Zn4NiMnGa2 (P4/mmm, tetragonal) / PBEsol (remark: not the ground state) / net moment per formula unit 3.47 μB
LiNbO3-type LiUO3 / r²SCAN (remark: other calculations of this phase find no net moment) / net moment per formula unit 1.0 μB
monoclinic VTe2 (C2/m) / r²SCAN+rVV10 (remark: the magnetic order is undecided) / net moment per formula unit 1.5 μB
La3W2N6 (I4/mmm) / r²SCAN / net moment per formula unit 0.00 μB
LuAgS2 (I4_1/amd, tetragonal) / r²SCAN+rVV10 / net moment per formula unit 0.00 μB
MgMnBi2S4Cl2 (C2/m, monoclinic) / PBEsol (remark: not the ground state) / net moment per formula unit 5.0 μB
SrMn2As2 (P-3m1, trigonal) / LAK (remark: in its own antiferromagnetic order) / net moment per formula unit 0.00 μB
Ti2Mo5S13 (R3, rhombohedral) / LDA / net moment per formula unit 0.00 μB
Dy2SeS (R3m, rhombohedral) / r²SCAN+rVV10 (remark: 4f moments left out) / net moment per formula unit 0.00 μB
CaMg15Ge16AsN31 (P1, triclinic) / r²SCANh / net moment per formula unit 0.00 μB
chalcopyrite InGaP2 (I-42d) / HSE06+D3 / net moment per formula unit 0.00 μB
La7Pd3 (P63mc) / r²SCAN / net moment per formula unit 0.00 μB
GdYH2O4 (Pm) / PBEsol (remark: other calculations of this phase find no net moment) / net moment per formula unit 7.00 μB
AgInFe4O8 (F-43m) / rSCAN (remark: not the ground state; doubtful) / net moment per formula unit 20.01 μB
Sr3PbMn4O10 (Pmn2_1, orthorhombic) / r²SCAN+U / net moment per formula unit 0.00 μB
LaMo3O6 (P-1, triclinic) / HSE06 / net moment per formula unit 0.00 μB
K2IrSe6 (R-3, rhombohedral) / r²SCAN+rVV10 / net moment per formula unit 0.00 μB
Y3ZrN4 (Cmmm) / r²SCAN / net moment per formula unit 0.00 μB
Fe2OBr2F (P-1, triclinic) / r²SCAN+rVV10 / net moment per formula unit 0.00 μB
RbK(IO3)2 (R3m, rhombohedral) / r²SCAN / net moment per formula unit 0.00 μB
GdCoPb5 (P4/mmm, tetragonal) / r²SCAN (remark: another spin order may be lower) / net moment per formula unit 8.37 μB
KNa3Mn4F12 (Pm, monoclinic) / PBE+U / net moment per formula unit 0.00 μB
dehydrated K-natrolite (K2Al2Si3O10) / r²SCAN / net moment per formula unit 0.00 μB
Pt5Al2B (I-42m, tetragonal) / r²SCAN / net moment per formula unit 0.00 μB
YRe4Si2 (Cmmm) / r²SCAN+rVV10 / net moment per formula unit 0.00 μB
Zr2I3Br (Cm) / r²SCANh / net moment per formula unit 0.00 μB
MnN (manganese mononitride) (Fm-3m, cubic) / HSE06 (remark: other calculations of this phase find no net moment) / net moment per formula unit 3.74 μB
AlWO4 (C2/m) / HSE06 / net moment per formula unit 0.00 μB
LiB (lithium monoboride) (P6_3/mmc, hexagonal) / r²SCAN / net moment per formula unit 0.00 μB
MnB4 (manganese tetraboride) (Immm, orthorhombic) / r²SCAN / net moment per formula unit 0.00 μB
Rh5IrAs3 (Imm2) / r²SCAN / net moment per formula unit 0.00 μB
Lu5MgSc5SiO18 (Cm, monoclinic) / r²SCAN0 / net moment per formula unit 0.00 μB